Simulation summary

NpLa2Na3Te6 (C2/m)
functional: r2SCAN+rVV10
magnetization M: 0.00 μB per atom

Cu2BeSnSe4 (I-4), Se vacancy, in the growth that favours it most
functional: r2SCAN with HSE06 band edges
remark: further charges may be stable
formation energy E_f of the defect with charge 0 for a Fermi level at the top of the valence band: 1.28 eV

Ti2PdS6 (P-1)
functional: r2SCAN+rVV10
ΔE_hull: 121 meV atom⁻¹
E_coh per atom: 4.64 eV per atom
density: 3.77 g/cm3

strontium stannate/Ba0.5Sr0.5ZrO3 heterojunction (substrate: Ba0.5Sr0.5ZrO3(001))
functional: a dielectric-dependent hybrid with spin–orbit coupling
VBO (SrSnO3 relative to Ba0.5Sr0.5ZrO3): -0.134 eV
calculated band gap Eg of SrSnO3: 3.814 eV
calculated band gap Eg of Ba0.5Sr0.5ZrO3: 5.496 eV

IrSnCrO6 (P42nm)
functional: r2SCAN+U
3d orbital population per Cr atom (occupied states): 4.0
Cr 3d-band center vs. VBM (occupied states): -2.55 eV
5s orbital population per Sn atom (occupied states): 0.6
Sn 5s-band center vs. VBM (occupied states): -7.25 eV
5p orbital population per Sn atom (occupied states): 0.8
Sn 5p-band center vs. VBM (occupied states): -5.22 eV

FeSm2LiO6 (R-3)
functional: r2SCAN+U
average Bader volume per Li atom: 2.6 Å^3
average Bader volume per Sm atom: 14.6 Å^3
average Bader volume per Fe atom: 5.9 Å^3
average Bader volume per O atom: 11.5 Å^3

PtScMg (I4mm)
functional: hybrid DFT (HSE06)
E_f: -0.90 eV per atom

Co7Th2 (R-3m)
functional: DFT (r2SCAN)
6d orbital population per Th atom (occupied states): 3.2
centre of gravity of the occupied Th 6d states with respect to the Fermi energy: -2.96 eV
5f orbital population per Th atom (occupied states): 0.7
centre of gravity of the occupied Th 5f states with respect to the Fermi energy: -1.82 eV
3d orbital population per Co atom (occupied states): 7.8
centre of gravity of the occupied Co 3d states with respect to the Fermi energy: -2.43 eV

URhKSe3 (Cmcm)
functional: r2SCAN+rVV10
E_f: -1.20 eV per atom

Au6MgCa (P4/mmm)
functional: DFT (r2SCAN)
interband ε2 at 0.5 eV: 73
interband ε2 at 0.75 eV: 34
interband ε2 at 1 eV: 25
interband ε2 at 1.25 eV: 19
interband ε2 at 1.5 eV: 12
interband ε2 at 2 eV: 6.8

Ag3PSe4 (Pmn21), -1.5% biaxial strain in the (001) plane
functional: DFT (r2SCAN)
maximum first-shell bond length around selenium: 2.232 Å
strain along the (001) plane normal: 1.552 %

CdZn2Co6Si3 (Cmmm)
functional: hybrid DFT (HSE06)
remark: doubtful: it includes the strain energy of another functional's geometry
E_f: -0.04 eV per atom

CdLi3Si (Cmcm)
functional: DFT (r2SCAN)
interband ε2 at 0.5 eV: 11
interband ε2 at 0.75 eV: 13
interband ε2 at 1 eV: 13
interband ε2 at 1.25 eV: 13
interband ε2 at 1.5 eV: 9.4
interband ε2 at 2 eV: 7.3

Fe4CoSiB2 (I4/mcm)
functional: DFT (r2SCAN)
interband ε2 at 3 eV: 11
interband ε2 at 5 eV: 7.6

DyGa3 (R-3m)
functional: DFT (r2SCAN)
interband ε2 at 0.5 eV: 104
interband ε2 at 0.75 eV: 73
interband ε2 at 1 eV: 49
interband ε2 at 1.25 eV: 50
interband ε2 at 1.5 eV: 50
interband ε2 at 2 eV: 34

PdY2CaO6 (P21/c)
functional: r2SCAN shifted to the HSE06 gap
index of refraction at 589 nm for light polarized perpendicular to the ab-plane: 2.24
a-axis refractive index at 589 nm: 2.25
refractive index along the b axis at 589 nm: 2.28